{"formula": "tetragonal Mg4BaGe2Si", "sg": "P4/mmm, #123", "xc": "PET-MAD-S 1.6 (machine-learned potential)", "unit-cell volume (8 atoms) [Å³]": 186.0, "volume per atom [Å³]": 23.26}
{"formula": "rhombohedral Ga4InN2As3", "sg": "R3m, #160", "xc": "r2SCAN", "cell volume V (hexagonal axes) [Å³]": 569.2, "number of formula units Z": 3}
{"formula": "orthorhombic calcium scandate", "sg": "Pnma, #62", "xc": "r2SCAN", "unit cell volume [Å³]": 328.2, "number of formula units Z": 4}
{"formula": "wurtzite cadmium telluride", "sg": "P6_3mc, #186", "xc": "Stillinger-Weber (force field)", "unit cell volume [Å³]": 135.9, "number of atoms in the cell": 4, "volume per atom [Å³]": 33.98}
{"formula": "orthorhombic Al3CuRu2", "sg": "Amm2, #38", "xc": "PBEsol", "unit cell volume [Å³]": 160.9, "number of formula units Z": 2}
{"formula": "trigonal AlGa2BAs4", "sg": "P3m1, #156", "xc": "PBEsol", "cell volume (8 atoms) [Å³]": 163.1}
{"formula": "MgZnO2", "sg": "Pna21", "xc": "r²SCAN+rVV10", "volume of the conventional unit cell [Å³]": 187.5, "number of atoms in the cell": 16}
{"formula": "α-VIr", "sg": "Cmmm", "xc": "PBEsol", "cell volume V (Z = 4) [Å³]": 107.0}